First-principles data

According to HSE06, In on Cu's site in CuIn2PS2 [I-4m2] (remark: further charges may be stable) has a (+2/+1) double donor level above the valence band of 0.93 eV, a (+2/+1) double donor level below the conduction band of 0.04 eV, a (+1/0) donor level above the valence band of 0.97 eV and a (+1/0) donor level below the conduction band of 0.01 eV.
At the r2SCAN level, Ba₃EuF₁₀ [P1̄] shows a nearest-neighbour spacing d(F–F) of 1.95 Å, a nearest-neighbour Eu–F distance of 2.15 Å and a nearest-neighbour Ba–F distance of 2.61 Å.
According to HSE06, Rb₂MoBr₂F₄ [I4/mmm] has a calculated band gap of 2.60 eV.
According to MACE-MPA-0 (machine-learned potential), Pt₁₀SiGe [P1̄] (remark: without LO-TO splitting) has a maximum zone-center phonon frequency (no LO-TO splitting) of 361 cm^-1.
According to SevenNet-l3i5 (machine-learned potential), CsRbNbCl4Br2 [I-4m2] (+1.5% uniaxial strain along [001]) has a mean atomic volume of 34.2 Å3/atom.
According to r2SCAN+rVV10, Rb₃Sm₃US₈ [R3̄m] has a Rb 4p PDOS per atom integrated over occupied states of 6.0, a normalized first moment of the occupied Rb 4p projected density of states about the VBM of -11.21 eV, a Sm 5d PDOS per atom integrated over occupied states of 1.8, a U 6d PDOS per atom integrated over occupied states of 2.3, a U 5f PDOS per atom integrated over occupied states of 2.8 and a normalized first moment of the occupied U 5f projected density of states about the VBM of -0.73 eV.
At the r2SCAN level, Ca2PdO4 [Pbam] (at 300 K) shows an upper cut-off frequency enclosing 50% of the integrated spectral thermal conductivity κ(ω) of 90 cm^-1 and an upper cut-off frequency enclosing 90% of the integrated spectral thermal conductivity κ(ω) of 273 cm^-1.
At the r2SCAN+rVV10 level, a gallium antimonide (110)/rhombohedral germanium telluride (112̄0) junction shows a separation work of 0.881 J m-2, a minimum atom–atom distance between film and substrate of 2.72 Å and a dipole potential step across the interface of -0.193 eV.
According to r2SCAN + spin-orbit coupling, electrons in Sr3SeS2 [P-3m1] has a peak thermoelectric power factor per relaxation time at room temperature of 10 ×10¹⁰ W/(m K² s), a peak thermoelectric power factor per relaxation time at 600 K of 29 ×10¹⁰ W/(m K² s) and a peak thermoelectric power factor per relaxation time at 900 K of 52 ×10¹⁰ W/(m K² s).
According to r2SCAN+rVV10, La incorporated on the Sc sublattice (site 2 of 4) in Sr₃Sc₄O₉ [R3] (substituted fraction x = 1/8) (remark: doubtful: it includes the strain energy of another functional's geometry) has a ΔE_sub of 1.10 eV.
According to r2SCAN with HSE06 band edges, O incorporated on the F sublattice in SrAgSF [P4/nmm] (remark: further charges may be stable; The perfect crystal gains by a distortion that a defect or a carrier set off in another calculation, so it is probably unstable at 0 K, and these numbers are for the undistorted form) has a (0/-1) acceptor level above the valence band of 0.29 eV and a (0/-1) acceptor level below the conduction band of 2.03 eV.
At the r2SCAN level, gadolinium orthogallate (GdGaO₃) [Pnma] (T/K = 300) shows a median heat-carrier MFP of 60 nm, a median v_g (heat carriers) of 2.9 km/s and a median phonon lifetime (heat-carrying modes) of 16 ps.